Calculated properties

- Y2VO4(AsO4) in I-4m2: DFT-r2SCAN total spin moment 0.00 μB per formula unit
- LaBN2 in R-3m: DFT-r2SCAN total spin moment 0.00 μB per formula unit
- Ca3MgSe4 in #123: DFT-r2SCAN total spin moment 0.00 μB per formula unit
- Bi2IO4Yb in #123: DFT-r2SCAN total spin moment 0.00 μB per formula unit
- Ag4Tm2Zn3 in #69: DFT-r2SCAN (remark: 4f moments left out) total spin moment 0.00 μB per formula unit
- Ta2Te4Ti in #12: DFT-r2SCAN (remark: other calculations of this phase find no net moment) total spin moment 1.39 μB per formula unit
- AgCs2F4 in #64: revTPSS total spin moment 1.00 μB per formula unit
- N4O3S4 in #42: r2SCAN+D4 total spin moment 0.00 μB per formula unit